Simulation summary

formula, symmetry, system, functional, remark, result, expt.
PrNi2As2, P4/nmm, -, r2SCAN, -, average interband ε2 from 800 to 2500 nm 33.9; average 700–1350 nm optical absorption per particle volume for a small spherical nanoparticle in water 7.0 μm² per μm³; average 400–700 nm optical absorption per particle volume for a small spherical nanoparticle in water 16.6 μm² per μm³, -
O63.64La18.18Hf18.18 glass, -, "substitutional chlorine impurity at the oxygen site, mean of the individual site values", HSE06, this method missed its lab check; a learned potential made the glass; only 2 of 6 sites gave a value, "vertical (Franck–Condon) 0 → +1 transition level above the VBM 2.88 eV; unrelaxed charge transition level, energy below E_CBM, 0 → +1 in the 0 geometry 2.49 eV", -
monoclinic N2O2S3, C2/c, under an applied pressure of 8 GPa, RS-DDH, -, "calculated direct gap Eg,dir 1.868 eV", -
ice XI (dihydrogen monoxide), -, -, r²SCAN+rVV10, -, hull distance 0.0 meV per atom; cohesive energy 3.57 eV/atom; theoretical density 1.01 g/cm3, "density 0.92 g/cm³ (ice XI (orthorhombic)); H2O (ice, P63/mmc): cohesive energy 977.22 kJ/mol (270 K, enthalpy of atomisation from thermochemical data)"